According to HSE06, ordered Ga<sub>0.25</sub>Al<sub>0.75</sub>Sb (space group P-43m) has a computed band-gap energy of 1.12 eV.

According to r2SCAN, LiCa<sub>2</sub>NpN<sub>4</sub> (space group I4/mmm) has a computed band-gap energy of 0.31 eV.

At the r2SCAN + SOC level, Hf<sub>3</sub>Zr<sub>3</sub>MnSb<sub>2</sub> (space group P-62m) shows an orbital moment of Hf for c-axis magnetisation of 0.000 Bohr magnetons.

According to r2SCAN, Sc<sub>4</sub>Co<sub>2</sub>Rh (space group R-3m) has a largest local spin moment inside an integration sphere of 0.91 Bohr magnetons.

At the r2SCAN+rVV10 level, Cs<sub>2</sub>Sr<sub>3</sub>Cl<sub>8</sub> (space group C2/m) shows an energy above hull (E<sub>hull</sub>) of 80 meV/atom, an energy of cohesion of 4.07 eV atom⁻¹ and a volumetric mass density of 2.67 g/cc.

According to r2SCAN with HSE06 band edges, interstitial Ge in orthorhombic ZnGeN2 (space group Pna21) (in equilibrium with the phases into which the crystal would decompose) (remark: further charges may be stable) has a formation energy (charge +2, Fermi level at VBM) of 3.43 eV, a formation energy (charge +1, Fermi level at VBM) of 5.81 eV, a formation energy (charge 0, Fermi level at VBM) of 8.24 eV and a formation energy (charge -1, Fermi level at VBM) of 11.38 eV.

According to HSE06, KPb2NpBr8 (space group P2/m) has a computed band-gap energy of 3.11 eV.

According to r2SCAN+rVV10 shifted to the HSE06 gap, TlRuO<sub>4</sub>Cl (space group C2/m) has a computed absorption threshold measured from the band-gap energy of 0.14 eV, a threshold energy for direct absorption of 10 per micrometer of 1.91 eV and a η<sub>max</sub> of an ideal 0.5 μm thick solar cell (direct transitions only) of 28.4 %.